First-principles data

Formula	Space group	Theory	Remark	Result
AuCuSn8	C222	MACE-MPA-0 (machine-learned potential)	-	unit-cell volume 508.5 Å³; number of atoms in the cell 20
Y2NiZn3	Pmm2	MACE-MPA-0 (machine-learned potential)	-	unit-cell volume (6 atoms) 118.9 Å³
Y4O4I3Br	Cm	BEEF-vdW	-	unit-cell volume (24 atoms) 645.0 Å³
Au2Zn3Al	Cmcm	DFT-r2SCAN	-	unit-cell volume 427.2 Å³; number of formula units Z 4; volume per atom 17.80 Å³
Ti3CoIr2Al6	Cmmm	SevenNet-l3i5 (machine-learned potential)	doubtful: it relaxed to a cell whose proportions differ from the given one's by over 8%	unit-cell volume (24 atoms) 351.6 Å³; volume per atom 14.65 Å³
Hf4AlC2	Cmcm	DFT-r2SCAN	-	unit-cell volume (Z = 4) 446.6 Å³
TiZr2N	Immm	DFT-PBEsol	-	unit-cell volume (8 atoms) 131.7 Å³
In3Al2P3Sb2	Imm2	DFT-HSE06	-	unit-cell volume 536.1 Å³; number of formula units Z 2; volume per atom 26.80 Å³
ordered Na0.5K1.5S	P-4m2	DFT-PBEsol	-	unit-cell volume 181.9 Å³; number of atoms in the cell 6; volume per atom 30.32 Å³
Ga5PAs2Sb2	R3m	DFT-PBEsol	-	unit-cell volume (hexagonal axes) 733.1 Å³; number of atoms in the cell 30
NaTaS2O	P4/mmm	DFT-PBE	-	unit-cell volume (Z = 1) 92.98 Å³
Cs2SiSb2	C2/c	r²SCAN+rVV10	-	unit-cell volume 817.6 Å³; number of formula units Z 4